Computed values

| crystal | symmetry | case | observed | theory | result |
|---|---|---|---|---|---|
| CsAgCl2 | Cmcm | holes | - | HSE06+SOC | maximum PF/τ at room temperature 21 ×10¹⁰ W/(m K² s); maximum PF/τ at 600 K 40 ×10¹⁰ W/(m K² s); maximum PF/τ at 900 K 54 ×10¹⁰ W/(m K² s) |
| CsCl-type LaMg | - | - | formation enthalpy -17.991 kJ/mol (298 K) | the RPA on formation and cohesion (on r2SCAN's orbitals) | ΔE_f^RPA -0.145 eV atom⁻¹ |
| Ti2PdIn | P4/mmm | - | - | r2SCAN | Ti–Pd nearest-neighbor distance 2.77 Å; In–In nearest-neighbor distance 2.91 Å |
| monoclinic Ba5Au2O2 | C2/m | - | - | r2SCAN+rVV10 | unscreened intraband plasma energy 1.92 eV; smallest principal value of unscreened ħω_p 1.83 eV; negative of the ratio of the real to the imaginary part of the permittivity at 633 nm 0.51; solar absorptance of an opaque sample 55 %; visible light transmittance of a 10 nm film 72 %; width of the hyperbolic region 0.00 eV |
| triclinic Na4PbO4 | P-1 | at 300 K | - | r2SCAN | percentage ratio of third-order to harmonic forces under classical thermal sampling 23; % of heat-carrying phonon scattering from 4ph processes 8; percentage contribution of tunneling to thermal conductivity 16 |
| orthorhombic VWNi8 | Pmmm | 1 + 1 superlattice | - | r2SCAN | density ρ 10.42 g/cm3; mean nearest-neighbour distance 2.460 Å; lattice parameter along the a axis 2.539 Å; b lattice parameter 3.541 Å; cell length c 12.48 Å; mean nearest-neighbour (NN) distance of vanadium for a coordination number of 12 2.505 Å |
| cubic Mg3VO4 | Pm-3m | - | - | r2SCAN+U | energy above the ground-state hull 18 meV per atom; density ρ 4.08 g/cm3 |
| orthorhombic Hf5C4N | Immm | - | - | r2SCAN | calculated band gap 0.00 eV |